First-principles data

- orthorhombic TiMoNi2Al4 (Pmm2, No. 25): PET-OMat-S (machine-learned potential) shear modulus (Hill average) 44.91 GPa, Young's modulus (Hill average) 121.9 GPa, Poisson's ratio (Hill average) 0.357, longitudinal speed of sound in a polycrystal 6.091 km/s, transverse speed of sound in a polycrystal 2.872 km/s, elastic Debye temperature 398.6 K
- film of tetragonal ZrAl3 (001) on rhombohedral CuAlO2 (01-12): r2SCAN+rVV10 (remark: this method failed a lab check: work of separation) work of separation 1.67 J/m²
- AuSnBO4 (P1): r2SCAN+rVV10 (remark: the magnetic order is undecided) largest atomic moment 0.17 μB, magnetisation 0.00 T, size of the spin polarisation at Fermi level 13 %, lead of parallel spins over the best other order 0.0 meV per magnetic atom
- Al2Te4O11 (P21/c): DFT-r2SCAN electron effective mass 5.40 electron masses
- K2BiNbO6 (R3): DFT-r2SCAN volume 16.2 Å³ per atom
- tetragonal CuAl3As2Te2 (P-4m2, No. 115): DFT-PBEsol elastic Debye temperature 296.1 K
- cubic MnCoPdGa (F-43m, No. 216): DFT-r2SCAN formation energy -0.41 eV per atom
- tetragonal lithium monosilicide (I4_1/a, No. 88): r2SCAN with spin–orbit coupling (remark: The undoped crystal's own electrons and holes change the coefficient by 10 μV/K or more up to 10¹⁹ per cm³ at 300 K, up to 10²⁰ at 600 K and up to 10²⁰ at 900 K, and the second set's often at heavier doping and lower temperature too. Those values, of which some even have their sign reversed, hang on the gap, and on giving electrons and holes the same relaxation time. r2SCAN usually makes a gap too narrow. HSE06 gives these bands a gap of 0.23 eV) undoped conductivity over relaxation time (a, 300 K) 0.78 ×10¹⁸ per Ω m s, undoped conductivity over relaxation time (a, 600 K) 3.5 ×10¹⁸ per Ω m s, undoped conductivity over relaxation time (a, 900 K) 8.2 ×10¹⁸ per Ω m s, undoped conductivity over relaxation time (c, 300 K) 0.58 ×10¹⁸ per Ω m s, undoped conductivity over relaxation time (c, 600 K) 2.7 ×10¹⁸ per Ω m s, undoped conductivity over relaxation time (c, 900 K) 7.2 ×10¹⁸ per Ω m s
- hexagonal gallium(III) nitride, absolute temperature 300 K: DFT-r2SCAN cubic forces at classical thermal displacements percent of harmonic 14, four phonon percent of heat carrying phonons scattering 6, tunnelling percent of conductivity 0.00
- NpO2F2, sheet, two layers, parallel, O over O: rev-vdW-DF2 largest spin moment on one atom 1.089 μB, binding energy of the two layers 0.043 J/m²
- rhombohedral La2Rh3Au (R-3m, No. 166): DFT-r2SCAN interband ε2 (0.5 eV) 48, interband ε2 (0.75 eV) 42, interband ε2 (1 eV) 37, interband ε2 (1.25 eV) 41, interband ε2 (1.5 eV) 40, interband ε2 (2 eV) 21
- ScPdGa4 (Cmcm): DFT-r2SCAN nearest neighbours (Pd–Ga) 2.47 Å, nearest neighbours (Ga–Ga) 2.62 Å, nearest neighbours (Sc–Ga) 2.74 Å